When Hf2ZrN (Pnna) is calculated with r2SCAN, the volume of the conventional unit cell (16 atoms) is 283.5 Å³. We ran HSE06 on SnO2 (P1) and found that its unit-cell volume (12 atoms) is 333.7 Å³. We ran r2SCAN on CuNbO4 (I41md, tetragonal) and found that its cell volume V (24 atoms) is 258.7 Å³. We ran r2SCAN on CaAg5 (F-43m, cubic) and found that its unit cell volume (24 atoms) is 477.4 Å³ and its volume per atom is 19.89 Å³.